First-principles data

At the r²SCAN+rVV10 level, the (010) surface of ZrGe8Si3Se24 (space group P1) (remark: perhaps lowered by a distortion) shows a surface energy of 0.55 J/m². According to MACE-MPA-0 (machine-learned potential), Cu1 Fe3 Sc2 (space group P63/mmc) has a bulk modulus of 117 GPa.